DFT-PBEsol run on MnNi3 in I4/mmm finished: spin-resolved plasma frequency (majority channel) = 3.9 eV, majority-spin density of states at the Fermi level = 0.64 per eV per atom, e–ph coupling parameter λ_maj of majority-spin electrons = 0.17, λ_tr (majority spin) = 0.18, minority-spin plasma energy = 2.1 eV, density of states at the Fermi energy in the minority spin channel = 0.44 per eV per atom
DFT-r2SCAN run on CrS₆Sc₂Tl₃ in C2/m, No. 12 finished: energy above the convex hull = 28 meV per atom, atomization energy per atom = 4.28 eV atom⁻¹, theoretical density = 5.85 g cm⁻³, formation energy with SOC = -1.283 eV atom⁻¹
DD-RSH-CAM run on wurtzite GaN in P63mc, La on Ga's site finished: zero-phonon energy for electron capture at a centre of charge +1 = 3.03 eV, structural relaxation energy after a defect of charge +1 captures an electron = 0.69 eV, mean phonon energy ħω for electron capture at q = +1 = 54 meV, lower-bound estimate of the Huang–Rhys parameter S for electron trapping in charge state +1 = 12.6, classical barrier for nonradiative electron capture in the +1 charge state = 2.00 eV, luminescence peak if a centre of charge +1 captures an electron radiatively = 2.35 eV
DFT-r2SCAN run on C₂Cs₂O₄ in P2₁/c, No. 14 finished: static dielectric constant = 6.4